r2SCAN run on amorphous Zr51Si28Ti16P5 (remark: a learned potential made the glass) finished: 300 K resistivity by the Kubo-Greenwood (KG) method = 208 μΩ·cm
r2SCAN run on amorphous tantalum-zirconium-nitrogen (61 at.% Ta, 26 at.% Zr and 13 at.% N) (remark: a learned potential made the glass; some cells are partly ordered) finished: 300 K resistivity by the Kubo-Greenwood (KG) method = 175 μΩ·cm